Hole carriers in ZnGe2F6 (C2/c) was studied in r2SCAN + spin-orbit coupling, where its maximum PF/τ at 300 K equals 6.6 ×10¹⁰ W/(m K² s), its maximum PF/τ at 600 K equals 14 ×10¹⁰ W/(m K² s) and its maximum PF/τ at 900 K equals 19 ×10¹⁰ W/(m K² s).
Hole carriers in antipolar orthorhombic ZrO2 was studied in r2SCAN + spin-orbit coupling, where its maximum PF/τ at 300 K equals 13 ×10¹⁰ W/(m K² s), its maximum PF/τ at 600 K equals 24 ×10¹⁰ W/(m K² s) and its maximum PF/τ at 900 K equals 32 ×10¹⁰ W/(m K² s).
Within r2SCAN + spin-orbit coupling, hole carriers in ZnMgLa2S5 (Cmc2_1) is found to have a maximum PF/τ at 300 K of 7.1 ×10¹⁰ W/(m K² s) and a maximum PF/τ at 600 K of 17 ×10¹⁰ W/(m K² s).
Within r2SCAN + spin-orbit coupling, hole carriers in ordered BaSe1.5S0.5 (P1) (remark: The undoped crystal's own electrons and holes change the coefficient by 10 μV/K or more up to 10¹⁹ per cm³ at 900 K, and the second set's often at heavier doping and lower temperature too. Those values, of which some even have their sign reversed, hang on the gap, and on giving electrons and holes the same relaxation time. r2SCAN usually makes a gap too narrow. HSE06 gives these bands a gap of 1.67 eV) is found to have a maximum PF/τ at 300 K of 7.7 ×10¹⁰ W/(m K² s), a maximum PF/τ at 600 K of 16 ×10¹⁰ W/(m K² s) and a maximum PF/τ at 900 K of 26 ×10¹⁰ W/(m K² s).
Within HSE06 + spin-orbit coupling, holes in K3Nb(O2)4 (I-42m) (remark: The holes are so heavy that they may hop rather than move in bands, which the calculation assumes) is found to have a maximum PF/τ at 300 K of 11 ×10¹⁰ W/(m K² s), a maximum PF/τ at 600 K of 12 ×10¹⁰ W/(m K² s) and a maximum PF/τ at 900 K of 11 ×10¹⁰ W/(m K² s).
CB electrons in Al2ScCON (R-3m) was studied in r2SCAN + spin-orbit coupling (remark: The undoped crystal's own electrons and holes change the coefficient by 10 μV/K or more up to 10¹⁹ per cm³ at 600 K and up to 10²⁰ at 900 K, and the second set's often at heavier doping and lower temperature too. Those values, of which some even have their sign reversed, hang on the gap, and on giving electrons and holes the same relaxation time. r2SCAN usually makes a gap too narrow. HSE06 gives these bands a gap of 1.08 eV), where its maximum PF/τ at 300 K equals 11 ×10¹⁰ W/(m K² s), its maximum PF/τ at 600 K equals 33 ×10¹⁰ W/(m K² s) and its maximum PF/τ at 900 K equals 53 ×10¹⁰ W/(m K² s).
Within HSE06 + spin-orbit coupling, hole carriers in In2CaBa2O6 (I4/mmm) is found to have a maximum PF/τ at 300 K of 6.7 ×10¹⁰ W/(m K² s), a maximum PF/τ at 600 K of 18 ×10¹⁰ W/(m K² s) and a maximum PF/τ at 900 K of 31 ×10¹⁰ W/(m K² s).
Within r2SCAN + spin-orbit coupling, CB electrons in full-Heusler AlNbFe2 (remark: The undoped crystal's own electrons and holes change the coefficient by 10 μV/K or more up to 10¹⁹ per cm³ at 600 K and up to 10²⁰ at 900 K, and the second set's often at heavier doping and lower temperature too. Those values, of which some even have their sign reversed, hang on the gap, and on giving electrons and holes the same relaxation time) is found to have a maximum PF/τ at 300 K of 49 ×10¹⁰ W/(m K² s), a maximum PF/τ at 600 K of 91 ×10¹⁰ W/(m K² s) and a maximum PF/τ at 900 K of 110 ×10¹⁰ W/(m K² s).
CB electrons in AlAgSe2 (P4_2/m) was studied in HSE06 + spin-orbit coupling, where its maximum PF/τ at 300 K equals 9.6 ×10¹⁰ W/(m K² s), its maximum PF/τ at 600 K equals 28 ×10¹⁰ W/(m K² s) and its maximum PF/τ at 900 K equals 51 ×10¹⁰ W/(m K² s).
Within HSE06 + spin-orbit coupling, hole carriers in Ta3O7F (Cmmm) is found to have a maximum PF/τ at 300 K of 16 ×10¹⁰ W/(m K² s), a maximum PF/τ at 600 K of 30 ×10¹⁰ W/(m K² s) and a maximum PF/τ at 900 K of 44 ×10¹⁰ W/(m K² s).
Within r2SCAN + spin-orbit coupling, hole carriers in HfSc2MgS6 (R3) is found to have a peak relaxation-time-normalized power factor at 300 K with S at least 100 μV K⁻¹ in absolute value of 6.2 ×10¹⁰ W/(m K² s).
CB electrons in SiO2 (I-42d) was studied in HSE06 + spin-orbit coupling, where its maximum PF/τ at 300 K equals 3.1 ×10¹⁰ W/(m K² s), its maximum PF/τ at 600 K equals 8.6 ×10¹⁰ W/(m K² s) and its maximum PF/τ at 900 K equals 16 ×10¹⁰ W/(m K² s).